Calculated properties

DFT (r2SCAN) predicts that NiAs-type magnesium telluride (space group P63/mmc) has a cell volume (Z = 2) of 105.3 Å³.

r²SCAN+rVV10 gives monoclinic CuZn37PtInTe40 (space group Pm) a cell volume of 2253 Å³, a number of formula units Z of 1 and a volume per atom of 28.16 Å³.

DFT (r2SCAN) predicts that monoclinic K2Tl3NpO6 (potassium thallium neptunium oxide) (space group C2/m) has a cell volume of 459.4 Å³ and a number of formula units Z of 2.

DFT (r2SCAN) gives tetragonal Ti-Ru-Rh-Al compound TiRuRhAl (space group P4mm) a cell volume (Z = 1) of 55.74 Å³.

DFT-PBEsol gives tetragonal Y-Sc-Zn-In compound YScZnIn (space group P4/nmm) a cell volume of 174.3 Å³ and a number of atoms in the cell of 8.

PET-OMAD-S (machine-learned potential) gives orthorhombic Y2HfO5 (yttrium hafnium oxide) (space group Cmcm) a cell volume of 487.3 Å³ and a number of atoms in the cell of 32.

DFT (r2SCAN) gives tetragonal Ba3GaO4F (space group I4/mcm) a cell volume (36 atoms) of 613.4 Å³.

hybrid DFT (HSE06) gives triclinic Ga2GeO5 (space group P-1) a cell volume (Z = 4) of 338.9 Å³ and a volume per atom of 10.59 Å³.